Computed values

crystal & space group & method & result \\
\hline
BaAuZn$_2$Ga & Imm2 & DFT-r2SCAN & imaginary part of the dielectric constant due to interband transitions at 0.5 eV 57; imaginary part of the dielectric constant due to interband transitions at 0.75 eV 39; imaginary part of the dielectric constant due to interband transitions at 1 eV 50; imaginary part of the dielectric constant due to interband transitions at 1.25 eV 33; imaginary part of the dielectric constant due to interband transitions at 1.5 eV 26; imaginary part of the dielectric constant due to interband transitions at 2 eV 16 \\
MgNi$_2$In & P6$_3$/mmc & SevenNet-0 (machine-learned potential) & elastic constant C$_{44}$ 29.94 GPa; Hill-averaged Poisson ratio 0.349; polycrystalline longitudinal sound velocity 4.619 km/s; transverse wave speed c$_T$ in a polycrystalline solid 2.226 km/s; Debye characteristic temperature from elastic data 299.8 K \\